Calculated properties

| Crystal | Symmetry | Case | Functional | Remark | Result |
|---|---|---|---|---|---|
| tetragonal barium nickel arsenide BaNi₄As₃ | #123 | - | r2SCAN meta-GGA | - | number of electrons in occupied 5p states per Ba atom 6.0; occupied Ba 5p band center relative to the Fermi level -14.03 eV; number of electrons in occupied 3d states per Ni atom 8.9; occupied Ni 3d band center relative to the Fermi level -2.13 eV; number of electrons in occupied 4s states per As atom 1.7; occupied As 4s band center relative to the Fermi level -11.85 eV |
| hexagonal niobium rhenium nitride NbRe₄N₃ | #187 | - | Meep, on r2SCAN | - | extinction ratio of the wire grid at 365 nm 49.2 dB; wire-grid polarizer transmittance at 365 nm 59 % |
| Ga4B6O15 | R3 | - | r2SCAN meta-GGA | signs depend on the cell's orientation | piezoelectric strain tensor component d11 0.1 pC/N; piezoelectric strain tensor component d14 0.4 pC/N; piezoelectric strain tensor component d15 0.1 pC/N; piezoelectric strain tensor component d22 -2.2 pC/N; piezoelectric strain tensor component d31 -0.3 pC/N; piezoelectric strain tensor component d33 0.1 pC/N |
| anti-Ruddlesden-Popper Ba₄OSb₂ | #139 | electrons | r2SCAN + spin-orbit coupling | The undoped crystal's own electrons and holes change the coefficient by 10 μV/K or more up to 10¹⁸ per cm³ at 900 K, and the second set's often at heavier doping and lower temperature too. Those values hang on the gap, and on giving electrons and holes the same relaxation time. r2SCAN usually makes a gap too narrow. HSE06 gives these bands a gap of 0.95 eV | Seebeck coefficient S at T = 300 K and doping concentration 1e+18 cm⁻³ -333 uV/K; Seebeck coefficient S at T = 300 K and doping concentration 1e+19 cm⁻³ -152 uV/K; Seebeck coefficient S at T = 300 K and doping concentration 1e+20 cm⁻³ -44 uV/K |
| Y5SbAs4 | I4/m | - | r2SCAN+rVV10 | - | formation energy from the elements -1.7 eV per atom |
| B2 RuV | #221 | - | r2SCAN meta-GGA | - | imaginary dielectric function ε_2 (interband only) at 3 eV 35; imaginary dielectric function ε_2 (interband only) at 5 eV 12 |
| orthorhombic calcium yttrium zinc silicide CaY₂Zn₄Si₄ | #71 | - | r2SCAN meta-GGA | - | mean ε2 over 800–2500 nm (interband only, no Drude term) 20 |
| Cs2BaV3F12 | C2/m | - | r2SCAN+U | - | saturation magnetic polarisation J_s 0.27 T; spin polarization P at the Fermi energy 100 % |